Simulation summary

We ran DFT-r2SCAN on tetragonal TlAgMgF6 (space group P42nm, tetragonal) and found that its r2SCAN E_g w/o SOC is 0.79 eV.
When rhombohedral MgRhF6 (space group R-3, rhombohedral) is calculated with DFT-r2SCAN, the volume magnetization μ_0M is 0.12 T.
We ran DFT-r2SCAN on the (001) surface of La2Pt3Ge (space group Pmm2) (ending in La over Pt) and found that its work function φ is 2.32 eV.
When pyrite palladium diselenide (at 8 GPa) is calculated with PET-OMAD-S (machine-learned potential), the lowest q = 0 optical phonon frequency ν_opt (minus sign if imaginary) is 51.31 1/cm.
When tetragonal K2ZrTaN6 (space group I4/mmm, tetragonal) is calculated with HSEsol, the mean density of states in a window of roughly ±0.4 eV centred on E_F is 0.817 states/eV per atom.
When elpasolite Cs2KCrF6 (at 300 K) is calculated with r²SCAN+U, the phonon thermal conductivity is 1.3 W/m-K, the phonon thermal conductivity of the isotopically pure crystal is 1.3 W/m-K, the κ_ph with boundary scattering for 100 nm grains is 1.0 W/m-K, the phonon thermal diffusivity D_ph is 0.62 mm²/s, the C_V is 2.02 MJ/(m³ K) and the anharmonic phonon line width in % of frequency (heat-capacity-weighted average) is 6.8.
We ran DFT-r2SCAN on cubic Ba3Ir4Ga4 (space group I-43m, cubic) and found that its average QTAIM charge of Ba is 1.21 e, its average QTAIM charge of Ir is -1.09 e and its average QTAIM charge of Ga is 0.18 e.
We ran DFT-r2SCAN on KAgO2 (space group Cmcm) and found that its density ρ is 3.979 g/cm³, its mean NN distance is 2.164 angstrom, its lattice parameter a is 4.164 angstrom, its b is 12.13 angstrom, its c-axis length is 5.914 angstrom and its mean bond length at the K site for 6-fold coordination is 2.751 angstrom.
We ran G0W0 with spin-orbit coupling on hexagonal molybdenum ditelluride and found that its theoretical electronic band gap is 1.05 eV. Measurements on it find a band gap of 1.0 eV (single crystal, resistivity versus temperature).
We ran DFT-r2SCAN on a-(SiO2)0.611(Ta2O5)0.222(Y2O3)0.167 (remark: a learned potential made the glass) and found that its E_form is -3.126 eV atom⁻¹.
We ran PET-OMat-S (machine-learned potential) on tetragonal AgHg2AlTe4 (space group I-42m, tetragonal) and found that its elastic constant C44 is 21.13 GPa, its ν_H is 0.321, its isotropic aggregate V_P is 2.967 km/s, its shear sound speed (polycrystalline) is 1.523 km/s and its Θ_D (elastic) is 156.6 K.
When Li6Nb2O7 (space group P-1) is calculated with DFT-r2SCAN (remark: has imaginary modes), the ε_∞ is 4.68, the optical refractive index is 2.16, the optical birefringence is 0.633, the normal-incidence reflectivity from ε_∞ is 0.135, the α_el is 19.4 Å³ per formula unit and the ω_LO,max is 818 1/cm.